First-principles data

crystal, space group, theory, electronic density of states at the Fermi level N(EF) [per eV per atom]
CrO6PdTe, P4_2nm, r²SCAN, 0.15
BaCuSe4Sn2, Cmcm, r2SCAN+rVV10, 0.30
Pd8Y3Zn, R3m, r²SCAN, 0.40
Au3Sr2Zn5, Ibam, r²SCAN, 0.43